First-principles data

## Ca2TlPb (Fm-3m)
DFT (PBE) results
unit-cell volume: 485.9 Å³
number of atoms in the cell: 16
volume per atom: 30.37 Å³

## Zn4In2O7 (P63/mmc)
r2SCAN meta-GGA results
unit-cell volume (26 atoms): 328.1 Å³

## NbCrW2Os12 (P3m1)
r2SCAN meta-GGA results
unit-cell volume: 229.7 Å³
number of atoms in the cell: 16
volume per atom: 14.36 Å³

## V6O13 (C2)
HSE06 hybrid DFT results
unit-cell volume (Z = 2): 434.7 Å³

## Ga2HfSe2S2 (P-3m1)
r2SCAN meta-GGA results
unit-cell volume (14 atoms): 345.9 Å³

## CeSn3 (Pm-3m)
vdW-DF-cx results
unit-cell volume: 100.9 Å³
number of formula units Z: 1
volume per atom: 25.23 Å³

## Sr2NiSi3 (P-62m)
SevenNet-l3i5 (machine-learned potential) results
unit-cell volume (Z = 3): 397.7 Å³

## Sn2CoZnS4 (P4/mmm)
DFT (PBEsol) results
unit-cell volume (8 atoms): 185.9 Å³